Simulation summary

Calculations on PbBr2 (plumbous bromide) (#64) with rev-vdW-DF2 yield a unit cell volume (12 atoms) of 434.6 Å³. With PBE, we obtain for MgZnGa4N4F4 (F-43m) a unit cell volume of 691.2 Å³ and a number of formula units Z of 4.